First-principles data

crystal & space group & system & theory & long-wavelength refractive index from DMFT & expt. \\
\hline
Nb3V3O8 & P21/m & double counting: following, bands: r2scan, kelvin: 600, wavelength: 633 & r²SCAN+DMFT at 600 K with no U on the anions, paramagnetic, at long wavelengths & 3.23 & - \\
NiO & Fm-3m & double counting: fixed, bands: r2scan, kelvin: 600, wavelength: 633 & r²SCAN+DMFT at 600 K with no U on the anions and a fixed double counting, paramagnetic, at long wavelengths & 2.92 & NiO (bunsenite, rock-salt, Fm-3m): refractive index 2.27 (at 671 nm) \\